Calculated properties

DFT (LDA) gives S_Po (site 2 of 2) in Cs₃PoSe (space group #174) (1 in 6) (remark: doubtful: it includes the strain energy of another functional's geometry) a substitution energy E_sub of -0.5 eV.
DFT-PBEsol predicts that P_Se (site 2 of 2) in Cu₂Al₂Se₃Te (space group #5) (1 in 12) has a substitution energy E_sub of 1.0 eV.
SevenNet-l3i5 (machine-learned potential) gives N_O (next to 4 Gd) in Gd₂Ti₂O₇ (space group #227) (1 in 28) a substitution energy E_sub of 5.0 eV.
DFT-r2SCAN gives Mg_Bi in Ti₆ZnBi (space group #200) (1 in 4) a substitution energy E_sub of 1.5 eV.
SevenNet-0 (machine-learned potential) gives C substituting for O (3-fold site) in GdNbO4 (space group C2/c) (1 in 16) (remark: doubtful: a label or description may not fit the structure that was computed) a substitution energy E_sub of 7.1 eV.
DFT-r2SCAN predicts that Hf substituting for Ti in ZrTiMoCu (space group F-43m) (1 in 8) has a substitution energy E_sub of 0.0 eV.
DFT-PBEsol gives Pd_Pt in Mg₂Sc₃Pt₃ (space group #193) (1 in 12) a substitution energy E_sub of 0.7 eV.
PET-OMAD-S (machine-learned potential) predicts that Au_Ag in AgAlO₂ (space group #194) (1 in 8) has a substitution energy E_sub of 0.2 eV.